Simulation summary

With an independent-particle absorption spectrum with spin-orbit coupling (r²SCAN, with G0W0's shift), we obtain for monoclinic Zn2Si2SbAs3 (C2, monoclinic) (gap: G0W0, wavelength: 589, thickness: 500) a computed absorption onset offset E_onset − Eg including SOC of 0.23 eV, a refractive index n at 589 nm (with SOC) of 3.93 and a birefringence Δn at 589 nm including spin-orbit coupling of 0.204.